At the r2SCAN level, trigonal Ba3InSn8 [P3m1] shows a real part of the dielectric function at 633 nm of -13 and an absorptive part ε_2 of the complex permittivity for 633 nm light of 24. According to r2SCAN, rhombohedral Ba2Mg6ZnIn [R-3m] has an ε_2 at 3 eV excluding the intraband (Drude) term of 8.4 and an ε_2 at 5 eV excluding the intraband (Drude) term of 2.1.